DFT results

Compound; Symmetry; Theory; Result
Sn5Se3Te2; R-3m; MACE-MPA-0 (machine-learned potential); "unit cell volume (hexagonal axes) 886.9 Å³; number of formula units Z 3"
Tc₂Ba₃O₇; #139; r2SCAN meta-GGA; unit cell volume (Z = 2) 349.0 Å³
Ga4AlN5; I-4m2; PET-OMat-S+D3(BJ) (machine-learned potential); "unit cell volume 225.8 Å³; number of atoms in the cell 20; volume per atom 11.29 Å³"
Al₃BAs₄; #8; r2SCAN meta-GGA; "unit cell volume 327.5 Å³; number of formula units Z 2"
Ta₃N₄; #62; r2SCAN meta-GGA; "unit cell volume 294.8 Å³; number of formula units Z 4"
Ba2Ca3Gd2Te8; P2; r²SCAN+rVV10; "unit cell volume 541.8 Å³; number of formula units Z 1; volume per atom 36.12 Å³"
Pt₂YSc; #38; DFT (PBEsol); "unit cell volume 158.9 Å³; number of formula units Z 2; volume per atom 19.87 Å³"
FeRh₂Sb; #139; HISS; "unit cell volume 118.7 Å³; number of atoms in the cell 8"